Simulation summary

DFT-r2SCAN gives SrMg6Zn6 [Immm, orthorhombic] a real part of the dielectric constant at a wavelength of 633 nm of -26 and an absorptive part ε2 of the complex permittivity for 633 nm light of 21. DFT-PBEsol gives Ga4AlP2As3 [R3m, rhombohedral] a formation energy of -0.38 eV/atom. r2SCAN+rVV10 gives a hexagonal Ni3N(10-11)/rhombohedral PdCoO2(01-12) stack a W_sep of 2.41 J/m^2, a shortest nearest-neighbor distance across the interface of 1.85 Å and a Φ(film) − Φ(substrate) of -0.58 eV. PBEsol on HSE06 bands + SOC predicts that Ga3NP2 [I-4m2] has a basal-plane hole mobility at 300 K of 229.6 cm2/V·s, a c-axis μp at 300 K of 141.7 cm2/V·s, a hole mobility along the stress direction at 300 K of 141.7 cm2/V·s and a μp (⊥ stress, avg., 300 K) of 229.6 cm2/V·s. RPA@r2SCAN gives BSe [Fm-3m, cubic] a relative energy vs. the R3m polymorph of 1173 meV per atom. r2SCAN+rVV10 gives TlAcCl4 [Pnma, orthorhombic] a Tl-site Vzz of 3.35 ×10²¹ V/m², an asymmetry parameter η of the Tl EFG tensor of 0.86, an Ac-site Vzz of -6.77 ×10²¹ V/m² and an asymmetry parameter η of the Ac EFG tensor of 0.31. r2SCAN+rVV10 predicts that a hexagonal Hf3Al3C5(0001)/monoclinic Y2SiO5(20-1) stack (remark: this method failed a lab check: work of separation) has a W_sep of 1.63 J/m^2. AM05 gives SrNbO3 [P4/mbm, tetragonal] a density of states within about 0.2 eV of the Fermi energy of 0.245 states/eV per atom. DFT-r2SCAN gives DyPdTl [P-62m, hexagonal] a formation energy of -0.74 eV/atom. DFT-r2SCAN predicts that Th2SbON [I-4m2, tetragonal] has a formation energy of -2.46 eV/atom. MACE-MPA-0 (machine-learned potential) gives CaFeRhP2 [I-4m2, tetragonal] a B0 of 71 GPa. DFT-HSE06 gives LaZnSnH [P3m1, trigonal] (temperature: 300) a κL along the highest-κL direction (BTE, HSE06, 300 K) of 6.72 W/(m·K), a mean phonon thermal conductivity κph at 300 K for isotopically pure material (Boltzmann transport, HSE06) of 6.11 W/(m·K), a four-phonon scattering fraction for heat-carrying phonons at 300 K (BTE, HSE06) of 11.2 %, a phonon MFP at 50% of cumulative κL at 300 K from the HSE06 Boltzmann transport equation of 28.2 nm, a lattice thermal conductivity along the a axis at 300 K from the Boltzmann transport equation with HSE06 of 6.72 W/(m·K) and a lattice thermal conductivity along the b axis at 300 K from the Boltzmann transport equation with HSE06 of 6.72 W/(m·K). r2SCAN+D3(BJ) predicts that a free-standing 2D crystal of NbMoS4 [Pmmn, orthorhombic] (1 layer) has a nearest-neighbor distance averaged over all atoms of 2.421 Å, a distance between the outermost atomic planes of 3.111 Å, a cell parameter a of 3.268 Å and a lattice constant b of 5.663 Å. r2SCAN+rVV10 gives (NH4)2S2O8 [P21/c] a phonon free energy Fph(50 K) of 190 meV per atom, a phonon free energy Fph(100 K) of 189 meV per atom, a phonon free energy Fph(200 K) of 181 meV per atom, a phonon free energy Fph(298 K) of 169 meV per atom, a phonon free energy Fph(600 K) of 108 meV per atom and a phonon free energy Fph(1000 K) of -14 meV per atom. DFT-r2SCAN gives Ti4C2AsTe [P-6m2, hexagonal] a formation energy of -0.91 eV/atom. DFT-r2SCAN predicts that Ba2MnIr3O12 [R-3m] has a d(log moment)/d(log volume) of 0.42 and an inverse volume compressibility of 118 GPa. r2SCAN+rVV10 gives the 121Sb Mössbauer effect in Cs3In2Sb3 [Cmcm, orthorhombic] an average Mössbauer isomer shift (IS) referenced to InSb of -0.11 mm/s. DFT-PBEsol gives Sc3Bi2Se [Immm, orthorhombic] a minimum optical phonon frequency ω_min at the Γ point (imaginary modes negative) of 42.46 1/cm. DFT-r2SCAN gives Au9In4 [P-43m] a mean net atomic charge of Au from Bader analysis of -0.39 e and a mean net atomic charge of In from Bader analysis of 0.87 e. DFT-r2SCAN gives CaSn4 [Imma, orthorhombic] a plasma frequency of 5.56 eV, an rms electron group velocity at EF of 8.47 ×10⁵ m/s, a ρ0 × λ of 14.5 ×10⁻¹⁶ Ω m², a lowest Drude plasma frequency of 3.83 eV, a ħω_p (max) of 6.27 eV and a resistivity–mean free path product along the best axis of 11.9 ×10⁻¹⁶ Ω m². r2SCAN+U predicts that CaNiP2O7 [P-1, triclinic] (at 300 K) has a phonon thermal conductivity (κph) of 3.5 W/(m·K), a lattice thermal conductivity κl in the absence of isotopic disorder of 3.5 W/(m·K), a lattice thermal conductivity κL for 100 nm grains of 2.7 W/(m·K), a lattice component of thermal diffusivity of 1.5 mm²/s, an isochoric volumetric heat capacity of 2.42 MJ/(m³ K) and a Cv-weighted anharmonic phonon linewidth as % of frequency of 2.1. DFT-r2SCAN predicts that Rb on the Cs site (RbCs) in Cs2Li2HfSe4 [C222, orthorhombic] (1 in 8) has a cell parameter a of 6.357 Å, a lattice constant b of 14.25 Å, a cell length c of 6.341 Å, an average nearest-neighbor distance at the 16-coordinate dopant site of 4.040 Å and a relative change in mean atomic volume of -0.726 %. DFT-r2SCAN predicts that ScMnCu4Al2 [P4/mmm, tetragonal] has an ε″ (interband, 3 eV) of 11 and an ε″ (interband, 5 eV) of 8.9. DFT-r2SCAN gives NiAl2Si [P-3m1, trigonal] a Ni 3d PDOS at EF (states/eV/Ni atom) of 0.21, an Al 3p PDOS at EF (states/eV/Al atom) of 0.18 and a Si 3p PDOS at EF (states/eV/Si atom) of 0.20. DFT-r2SCAN predicts that ErLuAg2O4 [P-3m1, trigonal] has a m* of holes parallel to the (001) plane of 1.8 m0 and a hole effective mass along the c axis of 7.4 m0. r2SCAN+rVV10 gives CuRuO5 [Cmcm, orthorhombic] a formation energy of -0.50 eV/atom. OFR2 predicts that V4AuAlSi2 [P-6m2, hexagonal] has a density of states within about 0.2 eV of the Fermi energy of 0.748 states/eV per atom. r2SCAN+rVV10, against HSE06's band edges predicts that the P interstitial (P_i) in ZB InAs has a donor level below the CBM of 0.03 eV and a depth ΔE of the deepest defect level from the closer of Ec and Ev of 0.03 eV. DFT-r2SCAN predicts that Pd9GaSn2 [I4mm] has a magnetization M of 0.00 μ_B/atom. DFT-r2SCAN gives SrPd2SiAs [I4mm, tetragonal] (remark: metallic, and in good metals electrons carry most of the heat) an electronic thermal conductivity from the Wiedemann–Franz law at 300 K of 27 W/(m·K), a Pugh's ductility index (B/G) of 2.25, a longitudinal wave speed cL of 4.74 km s⁻¹, a transverse wave speed cT of 2.51 km s⁻¹, a mean sound velocity vm of 2.80 km s⁻¹, a characteristic Debye temperature Θ of 313 K and a minimum lattice thermal conductivity of 0.76 W/(m·K). DFT-r2SCAN predicts that FeRuAl2 [P4/mmm, tetragonal] has an ε″ (interband, 3 eV) of 9.8 and an ε″ (interband, 5 eV) of 6.0. DFT-HSE06 gives Na on Ca's site next to a vacancy of Ca in CaF2 [Fm-3m] a defect magnetic moment μ in the q = -2 state of 1 μ_B.